ScHfZrN3 (space group P3m1), spin-orbit: if heavy by the bands' velocities (r2SCAN, with PBEsol's spin-orbit correction) -> plasma energy in r2SCAN, with any correction for spin-orbit coupling 6.28 eV